First-principles data

* La2Se2S (space group Ibam, no. 72): r²SCAN+rVV10 energy above hull 102 meV/atom, cohesive energy 5.71 eV/atom, density 5.35 g/cm³
* ordered BeSnP1.5Sb0.5 (space group C2, no. 5): LAK hole mass (harmonic mean over directions) 0.204 m_e
* SrBi6O4(PO4)4 (space group P-1): r2SCAN meta-GGA rms displacement along one axis at 0 K (Sr) 0.042 Å, rms displacement along one axis at 0 K (Bi) 0.033 Å, rms displacement along one axis at 0 K (P) 0.041 Å, rms displacement along one axis at 0 K (O) 0.061 Å
* C8H11N5O3 (space group P-1, no. 2): r²SCAN+rVV10 distance to the next valence band 0.02 eV
* ordered CaTiSn0.5Si0.5O5 (space group C2, no. 5), biaxially strained by +1.5% in the (010) plane: DFT (PBEsol) energy relative to the unstrained cell 3.118 meV/atom, mean in-plane stress, positive in tension 2.648 GPa
* Ca3Mg2Cu2P4 (space group P-3m1), at 300 K: r2SCAN meta-GGA lattice thermal conductivity within one 100 nm grain (a) 4.8 W/(m K), lattice thermal conductivity within one 100 nm grain (b) 4.8 W/(m K), lattice thermal conductivity within one 100 nm grain (c) 2.2 W/(m K)
* TcCl2F2 (space group Immm, no. 71): r²SCAN+rVV10 distance to the next valence band of its spin 0.02 eV
* Ti6Co5Zn (space group Immm, no. 71): r2SCAN meta-GGA mean Bader charge (Ti) 1.30 e, mean Bader charge (Co) -1.35 e, mean Bader charge (Zn) -1.00 e
* Ca2ZnP2 (space group Cmc2_1, no. 36), electron carriers: r²SCAN + spin-orbit coupling highest power factor over relaxation time (with a coefficient of at least 100 microvolt per K, 300 K) 4.5 ×10¹⁰ W/(m K² s), highest power factor over relaxation time (with a coefficient of at least 100 microvolt per K, 600 K) 15 ×10¹⁰ W/(m K² s)
* Rb2InGe4As7 (space group Cm, no. 8): Boltzmann equation in r²SCAN+rVV10 share of the lattice thermal conductivity that is tunnelling between modes at 300 K by the Boltzmann equation in r2SCAN 4.24 %, mean width of the phonons, as a share of their frequency, at 300 K by the Boltzmann equation in r2SCAN 1.27 %
* Ti10GeSb6 (space group P-31m): r2SCAN meta-GGA states at the Fermi level 0.69 per eV per atom
* LaGaO3(100) covered by La2Si2O7(011), fit 2: r²SCAN+rVV10 work of separation 1.28 J/m², shortest distance across 2.37 Å, interface dipole -2.64 eV
* CdSbO2Cl (space group C2/m): HSE06 hybrid DFT density 5.445 g/cm³, mean distance to the nearest neighbour 2.176 Å, lattice constant a 12.03 Å, lattice constant b 3.483 Å, lattice constant c 8.823 Å, β of the conventional cell 95.81 °
* Sb3TeSe3 (space group I-43m): r²SCAN+rVV10 elastic constant (C11) 55.2 GPa, elastic constant (C12) 19.8 GPa, elastic constant (C44) 8.6 GPa
* MnTiO3 (space group Pnma): r²SCAN+U bulk modulus 205 GPa [observed: bulk modulus 227 GPa (perovskite, GdFeO3 type (MnTiO3 III), isothermal, compressibility)]
* Sc5Co4In (space group P4/mmm, no. 123): r2SCAN meta-GGA elastic constant (C11) 177 GPa, elastic constant (C12) 39.2 GPa, elastic constant (C13) 58.6 GPa, elastic constant (C33) 152 GPa, elastic constant (C44) 62.5 GPa, elastic constant (C66) 59.8 GPa
* CdAs2O6(10-12) covered by Ni3Si(100): r²SCAN+rVV10 shortest distance across 1.85 Å, interface dipole -0.515 eV
* La5MnOs3O16 (space group P-1, no. 2): r²SCAN+U hole mass (at 6° from b) 4.2 m_e, hole mass (at 6° from a) 11 m_e
* double perovskite tricalcium tungstate, interstitial calcium (Ca_i): HSE06 hybrid DFT (remark: further charges may be stable) emission width at 300 K (hole capture at charge +1) 0.70 eV
* HfFeP (space group Pnma, no. 62), double counting: fixed, bands: r2scan, kelvin: 600: r²SCAN+DMFT at 600 K with a fixed double counting magnetic ions' share of the states at the poorer edge of the gap by DMFT, taken as 0 if there is no gap or a wide band sets it 0.00 %
* RuGa2(010) covered by HoAs(100): r²SCAN+rVV10 (remark: this method failed a lab check: work of separation) work of separation 1.89 J/m²
* C4H4IN3 (space group Cmce, no. 64): r²SCAN+rVV10 mean Bader charge (C) 0.65 e, mean Bader charge (H) 0.29 e, mean Bader charge (N) -1.30 e, mean Bader charge (I) 0.13 e
* YPd3Au4 (space group Immm, no. 71): r2SCAN meta-GGA states at the Fermi level per eV per atom of its element (Y 4d) 0.44, states at the Fermi level per eV per atom of its element (Pd 4d) 0.21, states at the Fermi level per eV per atom of its element (Au 5d) 0.11
* ordered Zr0.25Ti0.75Te2 (space group R-3m, no. 166), 2D form, layer count 1: DFT-LDA cleavage energy 0.23 J/m²